Formula; Space group; Functional; Result
cerium neptunium oxide Ce4NpO10; I4/mmm, tetragonal; r2SCAN; "unit cell volume 401.1 Å³; number of atoms in the cell 30"
Ag2AuGe; C2/c; r2SCAN; "conventional cell volume (16 atoms) 286.6 Å³; volume per atom 17.91 Å³"
C8H3BrS3; P21/c, monoclinic; r²SCAN+rVV10; volume of the unit cell (Z = 4) 856.8 Å³
CaY4PtAu9 intermetallic; I4mm, tetragonal; r2SCAN; cell volume (30 atoms) 623.1 Å³